Computed values

r²SCAN predicts that ScWN3 [P21/m] has a specific heat capacity at constant volume c_V (T = 298 K) of 0.327 kJ/(kg K).
r²SCAN predicts that Ni2ZnAl [P4/mmm] has an ε_2^inter(0.5 eV) of 34, an ε_2^inter(0.75 eV) of 11, an ε_2^inter(1 eV) of 8.9, an ε_2^inter(1.25 eV) of 9.6, an ε_2^inter(1.5 eV) of 10 and an ε_2^inter(2 eV) of 9.9.
r²SCAN gives Sc6PdP2Se3 [C2/m] a mean interband ε″ (800–2500 nm) of 22.
r²SCAN gives Sc2RuZn3 [P63/mmc] a 3d-projected local density of states at the Fermi level per eV per scandium atom of 0.88, a 4d-projected local density of states at the Fermi level per eV per ruthenium atom of 0.81 and a 3d-projected local density of states at the Fermi level per eV per zinc atom of 0.018.
r²SCAN gives Al6N5As [R3] a heat of formation of -1.27 eV atom⁻¹.
HSE06+SOC predicts that holes in CoP3 [Im-3] has a maximum power factor per unit relaxation time (PF/τ) at 300 K of 1.6 ×10¹⁰ W/(m K² s), a maximum power factor per unit relaxation time (PF/τ) at 600 K of 4.3 ×10¹⁰ W/(m K² s) and a maximum power factor per unit relaxation time (PF/τ) at 900 K of 7.3 ×10¹⁰ W/(m K² s).
r²SCAN+U gives BaMnO3 (barium manganite) [P63cm] (for T = 300 K) a third-order force as a percentage of the second-order force for classical thermal displacements of 15, a percent of heat-carrying phonon scattering due to four-phonon processes of 13 and a percent of lattice heat conduction due to interband phonon tunneling of 5.
r²SCAN+rVV10 predicts that PdSnS4 [P2/m] has an in-plane m_e* of 0.40 m0, a DOS effective mass m_d* of the conduction band of 1.1 m0, an effective conduction band density of states (300 K) of 2.8e+19 cm⁻³, a gap to the next-higher conduction band of 1.23 eV, a hole effective mass m_h* of 1.1 m0 and a hole mass m_h along the layers of 2.7 m0.
r²SCAN+rVV10 shifted to the HSE06 gap predicts that RbIBr2 (rubidium dibromoiodide) [P63/mmc] has a n_o(589 nm) of 1.53 and a n_c(589 nm) of 2.37.
r²SCAN shifted to the HSE06 gap predicts that stannite copper zinc silicon sulfide has a long-wavelength index of refraction of 2.50, an electronic part of the relative permittivity (ε_el) of 6.24, a refractive index at a wavelength of 589 nm of 2.64, a long-wavelength Δn of 0.066, a Δn(589 nm) of 0.080 and an E_onset (direct absorption, α = 1/μm) of 2.67 eV.
r²SCAN gives Rb2Be2Si2O7 [Pnn2] an electric field gradient (EFG) V_zz at beryllium nuclei of 1.20 ×10²¹ V/m², a η_Q(Be) of 0.01, a Be quadrupolar coupling constant C_Q (absolute value) of 1.53 MHz, a max. NQR freq. (Be) of 0.765 MHz, an electric field gradient (EFG) V_zz at silicon nuclei of 2.79 ×10²¹ V/m² and a η_Q(Si) of 0.05.
r²SCAN+SOC predicts that MnC4H4O4·4H2O [P-1] has a spin-only magnetisation of 0.29 T.
r²SCAN+U gives Ba2YFeO5 [P21/c] a computed direct gap E_g^dir of 3.27 eV.
PET-OMat-S+D3(BJ) (machine-learned potential) gives Bi3SbSe2Te4 [R3m] (under uniaxial strain of -1.5% in the [1-100] direction) an average volume per atom of 31.4 Å3/atom.
r²SCAN gives a (100)-oriented surface of Ca2Ge3O8 [C2/m] (Ca-terminated, with 4 O beneath, from the bulk band edges) a valence band maximum below the vacuum level of 3.42 eV.
r²SCAN gives β-SrBr2 [Fm-3m] a mean nearest-neighbour (NN) spacing of 3.209 Å, a lattice parameter a of 7.410 Å and a mean distance d_avg of the 8 nearest atoms from the Sr site of 3.209 Å.
r²SCAN+rVV10 with HSE06 band edges predicts that the point defect Br_Se in GeSe2 (germanium diselenide) [Fdd2] (Wyckoff position 16b at (0.09, 0.23, 0.09), most favourable chemical potential limit for the defect) has a formation energy (E_F = E_g/2) of 1.06 eV.
r²SCAN predicts that Ni2PtSi2 [P4/mbm] has an electric field gradient (EFG) V_zz at nickel nuclei of -1.51 ×10²¹ V/m², a η_Q(Ni) of 0.91, a Ni quadrupolar coupling constant C_Q (absolute value) of 5.91 MHz, a max. NQR freq. (Ni) of 3.34 MHz, an electric field gradient (EFG) V_zz at silicon nuclei of -1.80 ×10²¹ V/m² and a η_Q(Si) of 1.
r²SCAN gives Ta3AlB4 [Pmmm] a 5d-projected local density of states at the Fermi level per eV per tantalum atom of 0.92, a 3p-projected local density of states at the Fermi level per eV per aluminum atom of 0.16 and a 2p-projected local density of states at the Fermi level per eV per boron atom of 0.086.
HSE predicts that Ag6ClF5 [C2/m] has a computed band gap of 1.35 eV.
HSE predicts that KNaFeGeO4 [I-4] (remark: with a line 99% as strong at 434 cm⁻¹) has a strongest IR-active phonon frequency from the HSE06 hybrid functional of 705 cm⁻¹.
PBEsol+DMFT predicts that a (100)-oriented surface of Hf2ZrNbN4 [I-4m2] (4.5 Å thin film) has a largest paramagnetic-state d-shell local moment at long times of 0.177 μ_B, a maximum instantaneous local moment of a d shell of 1.595 μ_B and a quasiparticle mass enhancement factor m*/m_b of 1.053.
strained cells' stresses (r²SCAN) predicts that SrPt2As2 [Pbcn] (temperature: 600, bands: hse06, carriers: electrons, doping: 19) has a longitudinal elastic modulus (AMSET input) of 137 GPa.
r²SCAN shifted to the HSE06 gap predicts that IrAs3O9 [P-1] has a computed absorption onset relative to the band gap of 0.56 eV, an E_onset (direct absorption, α = 10/μm) of 3.63 eV, a direct contribution to the absorption coefficient at 589 nm of 0.00 per μm and a maximum theoretical PV efficiency for a 0.5-micrometer-thick absorber (direct absorption only) of 3.1 %.
r²SCAN predicts that LiYSiO4 [P21/c] has a hole effective mass m_h* at 14° to the [10−1] axis of 1.6 m0, a hole effective mass m_h* at 25° to the [101] axis of 4.4 m0 and a m_h* (∥ b) of 5.8 m0.
r²SCAN gives Pd2GaAl2 [P-3m1] an unscreened intraband plasma energy of 6.00 eV, a smallest principal Drude plasma energy ħω_p of 4.72 eV, an energy of the lowest-lying plasmon of 16.47 eV, a plasmonic figure of merit −ε′/ε″ at 633 nm of 0.26, an α_s (opaque sample) of 41 % and a fraction of daylight transmitted by a 10-nm-thick film of 31 %.
r²SCAN shifted to the HSE06 gap predicts that KTP-type KSnO(AsO4) has a long-wavelength index of refraction of 1.68, an electronic part of the relative permittivity (ε_el) of 2.84, a refractive index at a wavelength of 589 nm of 1.71, a long-wavelength Δn of 0.001, a Δn(589 nm) of 0.003 and an Abbe coefficient of 45.
r²SCAN gives LaRhAs [I41md] an electric field gradient (EFG) V_zz at lanthanum nuclei of -2.67 ×10²¹ V/m², a η_Q(La) of 0.94, a La quadrupolar coupling constant C_Q (absolute value) of 13.3 MHz, a max. NQR freq. (La) of 2.57 MHz, an electric field gradient (EFG) V_zz at rhodium nuclei of 12.9 ×10²¹ V/m² and a η_Q(Rh) of 0.22.
r²SCAN shifted to the HSE06 gap predicts that Ho2SiO4S [Pbcm] (remark: 4f levels left out) has an E_onset (direct absorption, α = 1/μm) of 3.79 eV, a computed absorption onset relative to the band gap of 0.03 eV, an E_onset (direct absorption, α = 10/μm) of 4.05 eV, a direct contribution to the absorption coefficient at 589 nm of 0.00 per μm and a maximum theoretical PV efficiency for a 0.5-micrometer-thick absorber (direct absorption only) of 0.3 %.
r²SCAN+SOC predicts that hexagonal InFeO3 (under an applied pressure of 3 GPa) (remark: not the ground state) has a net magnetization of 1.00 μB per atom.
r²SCAN+rVV10 gives YbPb2P2 [R-3m] an ε_2^inter(3 eV) of 14 and an ε_2^inter(5 eV) of 11.
r²SCAN gives AgSeO4 [Pnma] a number of 4d electrons per silver atom in filled states of 9.4, a normalized first moment of the occupied Ag 4d projected density of states about the VBM of -2.77 eV, a number of 4p electrons per selenium atom in filled states of 1.4, a normalized first moment of the occupied Se 4p projected density of states about the VBM of -6.12 eV, a number of 2p electrons per oxygen atom in filled states of 4.9 and a normalized first moment of the occupied O 2p projected density of states about the VBM of -3.22 eV.